DFT results

formula	symmetry	case	theory	result
Sr$_2$CuIn$_3$	No. 8	-	r2SCAN	density of states within about 0.2 eV of the Fermi energy 0.523 states/eV per atom; orientationally averaged unscreened plasma frequency 3.440 eV; direction-averaged resistivity scaling figure of merit (ρ$_{0λ}$) 21.00 10⁻¹⁶ Ω m²
BaPtGe$_2$	No. 166	-	BLYP	density of states within about 0.2 eV of the Fermi energy 0.384 states/eV per atom; mean magnitude of the group velocity on the Fermi surface 5.714 10⁵ m/s
Y2Rh2Au	P4/mbm	(101) surface, 10.1 Å film	TM	density of states within about 0.2 eV of the Fermi energy 0.524 states/eV per atom
CaIrB	No. 187	-	r2SCAN	density of states within about 0.2 eV of the Fermi energy 0.326 states/eV per atom; mean magnitude of the group velocity on the Fermi surface 5.812 10⁵ m/s; orientationally averaged unscreened plasma frequency 5.030 eV; Drude plasma frequency for light polarized in the basal plane 5.859 eV; direction-averaged resistivity scaling figure of merit (ρ$_{0λ}$) 15.65 10⁻¹⁶ Ω m²; product of resistivity and electron mean free path in the ab plane 12.33 10⁻¹⁶ Ω m²
HfZr3Cu2	P4mm	-	vdW-DF-cx	density of states within about 0.2 eV of the Fermi energy 0.598 states/eV per atom
Ti2Al2C3	C2/m	-	OFR2	density of states within about 0.2 eV of the Fermi energy 0.344 states/eV per atom
WPt$_3$Ni	-	thin film exposing the (010) face, ≈14-Å-thick layer, indices in the ordered crystal's lattice basis	optB86b-vdW	density of states within about 0.2 eV of the Fermi energy 0.904 states/eV per atom
Au8Ag	I4/mmm	-	PBEsol	density of states within about 0.2 eV of the Fermi energy 0.285 states/eV per atom